Simulation summary

[HSE06 + spin-orbit coupling] ZnSe0.25Te0.75/MgSe on ZnSe0.25Te0.75(001): band offset CBM(MgSe) − CBM(ZnSe0.25Te0.75) = -0.00376 eV, band offset VBM(ZnSe0.25Te0.75) − VBM(MgSe) = 1.62 eV, theoretical E_g(ZnSe0.25Te0.75) = 1.87 eV, theoretical E_g(MgSe) = 3.49 eV
[r2SCAN] Tl3 Y5 (space group P63/mcm, #193): mean Bader basin volume V_Bader of Y = 21.1 Å³, mean Bader basin volume V_Bader of Tl = 43.0 Å³
[r2SCAN] Fe1 Ge2 Mn1 (space group Cm, #8): formation enthalpy = -0.03 eV atom⁻¹
[r2SCAN+rVV10] Mo(110) on In2O3(110) (bixbyite structure) (remark: this method failed a lab check: a work of adhesion's change between two substrates): reversible work per unit area to separate the interface into two free surfaces = 2.50 J m⁻², work of adhesion (capped at twice the metal surface energy) = 2.50 J m⁻², wetting angle θ = 105 deg
[r2SCAN with HSE06 band edges] lithium hexafluorotantalate (space group R-3, #148), Li self-interstitial (Li_i) (remark: further charges may be stable): number of unpaired electrons (q = +1) = 0.00, number of unpaired electrons (q = 0) = 1
[HSE06] sinoite (disilicon dinitride oxide), P–H complex (P_Si–H_i) (remark: P_Si–H_i(+2) is lower with its parts further apart): metastable ε(+2/+1) − E_v = 3.43 eV, metastable E_c − ε(+2/+1) = 3.18 eV
[r2SCAN] Ge1 La1 Ru1 (space group P4/nmm, #129): plasma frequency = 3.2 eV, rms electron speed at E_F = 0.32 ×10⁶ m/s, density of states at the Fermi level for both spins = 0.87 per eV per atom, electron-phonon coupling strength = 0.57, electron-phonon coupling parameter for transport = 0.64, phonon energy ħω where cumulative λ_tr(ω) reaches λ_tr/2 = 12 meV
[r2SCAN+rVV10] Ba1 Ge1 Se4 Zn1 (space group Ama2, #40): bulk modulus divided by modulus of rigidity = 1.83, speed of sound (longitudinal) = 3.34 km/s, shear-wave speed c_s = 1.88 km/s, average sound velocity = 2.09 km/s, T_D = 203 K, κ_ph,min = 0.42 W/(m K)
[r2SCAN+rVV10] P-4m2 AlGaAs2(100) [zincblende (110)] on an I-42d CdSiAs2(110) substrate: reversible work per unit area to separate the interface into two free surfaces = 1.70 J m⁻², min. cross-interface atomic distance = 2.40 Å, interface dipole barrier = 0.03 eV
[r2SCAN] AgZn3Al4 (space group C2/m): volume per atom = 15.6 Å³/atom
[r2SCAN] Ca2 Ga4 Ir3 Zn1 (space group P-4m2, #115): resistivity × MFP, worst axis = 26.9 ×10⁻¹⁶ Ω m²
[PBEsol] Co1 Ga1 Hf1 Os1 (space group F-43m, #216): density of states N(E) averaged over approximately E_F ± 0.2 eV = 0.255 states/eV per atom, average electron speed at the Fermi level = 2.473 10⁵ m/s, Hill-averaged shear modulus G_H = 95.41 GPa, Hill-averaged Young's modulus = 250.2 GPa, single-crystal elastic constant C11 = 331.2 GPa, single-crystal elastic constant C12 = 165.9 GPa
[r2SCAN+rVV10] In1 S8 Zr4 (space group R-3m, #166) (remark: metallic, and in good metals electrons carry most of the heat): bulk modulus divided by modulus of rigidity = 0.82, speed of sound (longitudinal) = 3.71 km/s, shear-wave speed c_s = 2.53 km/s, average sound velocity = 2.76 km/s, T_D = 281 K, κ_ph,min = 0.57 W/(m K)
[r2SCAN] Ag1 As1 Ca2 O6 (space group Cmc21, #36): energy offset between the first and second valence bands = 0.10 eV
[revTPSS] HfTiB4 (space group P6/mmm): density of states N(E) averaged over approximately E_F ± 0.2 eV = 0.133 states/eV per atom
[r2SCAN] Cu2 S6 Ta3 (space group Cmc21, #36): DOS at E_F with SOC = 0.24 per eV per atom, cohesive energy E_c including the spin-orbit interaction = 5.40 eV atom⁻¹
[r2SCAN + spin-orbit coupling] lanarkite-type Pb2O(SeO4), hole carriers: maximum power factor divided by relaxation time at 300 K = 8.9 ×10¹⁰ W/(m K² s), maximum power factor divided by relaxation time at 600 K = 20 ×10¹⁰ W/(m K² s), maximum power factor divided by relaxation time at 900 K = 27 ×10¹⁰ W/(m K² s)
[LC-ωPBE] dicalcium germanide (space group Fm-3m, #225), +1.5% equibiaxial strain in (001): theoretical band gap E_g = 4.79 eV
[r2SCAN with HSE06 band edges] B2 O5 Pb2 (space group P1, #1), Si atom occupying a B lattice site (SiB), 1a site at x = 0.2, y = 0.35, z = 0.01, growth conditions giving the lowest defect formation energy (remark: further charges may be stable): midgap formation energy = 0.07 eV
[r2SCAN] AlB3NAs3 (space group Pm) (remark: without LO-TO splitting): highest optical phonon frequency at Γ = 929 1/cm
[r2SCAN + spin-orbit coupling] AgBiSnS3 (space group P21/m), electrons (remark: The undoped crystal's own electrons and holes change the coefficient by 10 μV/K or more up to 10¹⁸ per cm³ at 900 K, and the second set's often at heavier doping and lower temperature too. Those values hang on the gap, and on giving electrons and holes the same relaxation time. r2SCAN usually makes a gap too narrow. HSE06 gives these bands a gap of 1.23 eV): absolute Seebeck coefficient S(T = 600 K) at doping level N = 1e+18 cm⁻³ = -650 μV/K, absolute Seebeck coefficient S(T = 600 K) at doping level N = 1e+19 cm⁻³ = -453 μV/K, absolute Seebeck coefficient S(T = 600 K) at doping level N = 1e+20 cm⁻³ = -262 μV/K, absolute Seebeck coefficient S(T = 600 K) at doping level N = 1e+21 cm⁻³ = -105 μV/K
[r2SCAN shifted to the HSE06 gap] Sr3PbF8 (space group I4/mmm): static refractive index n(0) = 1.56, electronic part of the relative permittivity (ε_el) = 2.44, refractive index at a wavelength of 589 nm = 1.57, optical anisotropy Δn in the long-wavelength limit = 0.000, refractive-index anisotropy at 589 nm = 0.000, Abbe no. = 59
[r2SCAN with HSE06 band edges] barium tetratitanate (space group Pmmn, #59), K atom occupying a Ba lattice site (KBa), at the allowed chemical potentials that minimize its formation energy: energy of formation for net charge -1 with the electron chemical potential at the VBM = 2.33 eV
[HSE06] F4 H1 Na5 (space group C2/m, #12), -0.5% equibiaxial strain in (010): volume per atom = 12.6 Å³/atom
[r2SCAN+U] Li1 Mn2 O6 Sb1 (space group R3, #146): m* of holes parallel to the (001) plane = 1.5 m_e, hole effective mass along [001] = 1.4 m_e
[r2SCAN] Ca2 Ir3 Mn1 (space group R-3m, #166): calcium 3d density of states at the Fermi energy per eV per calcium atom = 0.16, manganese 3d density of states at the Fermi energy per eV per manganese atom = 0.56, iridium 5d density of states at the Fermi energy per eV per iridium atom = 1.04
[r2SCAN+rVV10] cubic antiperovskite Mg3SbN: formation enthalpy = -0.78 eV atom⁻¹
[r2SCAN+rVV10] C8H8O6Zn (space group C2/c, #15): formation enthalpy = -0.68 eV atom⁻¹
[HSE06] Cr1 Ir3 (space group Pm-3m, #221) (remark: doubtful): density of states N(E) averaged over approximately E_F ± 0.2 eV = 0.505 states/eV per atom, spin polarization ratio near the Fermi energy = 38.07 %, maximum atom-resolved spin moment = 3.008 Bohr magnetons
[PBEsol] Ga1 In3 S3 Se3 (space group R3, #146), -3% (0001) biaxial strain, out-of-plane dimension fixed: min. optical phonon freq. at Γ (imag. as negative) = 45.59 1/cm
[PBEsol+DMFT] Zr2OsCo (space group R-3m), +3% biaxial strain in the (110) plane, other dimensions held (remark: not the ground state): largest long-lived d-shell local moment in the paramagnetic state = 0.833 Bohr magnetons, maximum instantaneous local moment of a d shell = 1.586 Bohr magnetons, quasi-particle mass in units of the bare band mass = 2.300
[r2SCAN] SrCaSi4 (space group I-4m2): silicon 3p occupation number per atom = 3.3, barycentre of the filled part of the Si 3p band referenced to the Fermi energy = -3.47 eV